DFT results

[LDA] Ni3B in #62: conventional cell volume (Z = 4) = 141.1 Å³
[PET-OMat-S (machine-learned potential)] CoAgAl6 in #187: conventional cell volume = 128.5 Å³, number of formula units Z = 1
[LDA] zabuyelite (Li2CO3) in C2/c: conventional cell volume = 216.5 Å³, number of atoms in the cell = 24
[r2SCAN+SOC] rock-salt SnS: conventional cell volume (8 atoms) = 194.7 Å³, volume per atom = 24.34 Å³